{"formula": "ZrPb", "sg": "#221", "xc": "PET-OMat-S (machine-learned potential)", "cell volume (2 atoms) [Å³]": 48.30}
{"formula": "SrMgBiH", "sg": "#164", "xc": "r2SCAN", "conventional cell volume (8 atoms) [Å³]": 204.4, "volume per atom [Å³]": 25.55}
{"formula": "VMo₂GeSi₅", "sg": "#8", "xc": "r2SCAN", "unit cell volume (18 atoms) [Å³]": 241.3}
{"formula": "LaSc₃Ag₄", "sg": "#123", "xc": "r2SCAN", "unit cell volume [Å³]": 175.2, "number of formula units Z": 1}